r²SCAN run on MgCu3 (P63/mmc) finished: cell volume per atom = 13.0 Å3/atom
GGA-PBEsol run on La2Sc4Bi2S (Cm) finished: cell volume per atom = 26.0 Å3/atom
r2SCAN+rVV10 run on Cs5ScO4 (Pmmn) finished: cell volume per atom = 26.6 Å3/atom
HISS run on NiCoO2 (R-3m), +3.6% biaxial strain in the (0001) plane finished: cell volume per atom = 9.9 Å3/atom